Simulation summary

Calculations on F-43m LiAlSi(110) on Pm-3m CsBr(110) with r2SCAN+rVV10 yield an interfacial work of separation of 0.484 J/m², a shortest film–substrate distance of 2.59 Å and an interface dipole potential of 1.56 eV.
With r2SCAN+rVV10, we obtain for monoclinic Ba4PN (No. 10) a number of electrons outside the atoms per formula unit of 0.28.
Calculations on orthorhombic Mg14ZnBi (No. 38) with DFT (r2SCAN) yield a calculated E_gap with SO coupling of 0.00 eV.
With r2SCAN + spin-orbit coupling, we obtain for rhombohedral BaFe2O(BO3)2 (No. 155) a magnetocrystalline anisotropy energy per unit volume of -0.32 MJ/m³ and a MCA energy of -0.19 meV per magnetic atom.